Simulation summary

Y₆Zn₅ [Immm] by r2SCAN -> magnetic moment 0.33 μB per formula unit
NdTiGe [P4/nmm] by PBEsol -> magnetic moment 4.00 μB per formula unit
Na₂₄BeTe₇F₁₂ [Amm2] by r2SCAN -> magnetic moment 0.00 μB per formula unit
HgHfO₃ [R3̄c] by r2SCAN -> magnetic moment 0.00 μB per formula unit
CsSeH [Cmc21] by HSE06 -> magnetic moment 0.00 μB per formula unit
Fe₂Pd₃Ge₃ [P6₃/mcm] by r2SCAN -> magnetic moment 0.00 μB per formula unit
RbMgF3 [P63/mmc] by r2SCAN -> magnetic moment 0.00 μB per formula unit
CoCuPt [P6₃/mmc] by PBE (remark: another spin order may be lower) -> magnetic moment 2.14 μB per formula unit